Calculated properties

According to r²SCAN+rVV10, Ag₂S₂SnTe [Imm2, orthorhombic] (remark: without LO-TO splitting) has a top zone-centre optical mode of 351 cm⁻¹. According to r²SCAN with HSE06 band edges, an Oᵢ center in O₄ScTa [Pnc2, orthorhombic] (remark: further charges may be stable) has a zero-phonon energy for hole capture at a centre of charge -1 of 2.99 eV, a Franck-Condon shift dFC for capture of a hole by a center of charge -1 of 2.12 eV, an emission maximum assuming radiative hole capture by a center of charge -1 of 0.87 eV and a PL band width W(300 K) for hole capture by the -1 state of 0.84 eV. At the r²SCAN+rVV10 level, C₂₂H₁₈Cl₂N₂Pd [P1̄, triclinic] shows a calculated energy band gap of 2.73 eV. At the r2SCAN level, Ga₆Pt₄Sr [P6̄m2, hexagonal] shows a ħω_p of 5.02 eV, a Fermi velocity vF (rms) of 6.60 ×10⁵ m/s, a ρ0λ product of 14.4 ×10⁻¹⁶ Ω m², an ωp,min of 3.80 eV, a maximum plasma frequency of 6.84 eV and a resistivity × MFP along the best axis of 8.75 ×10⁻¹⁶ Ω m².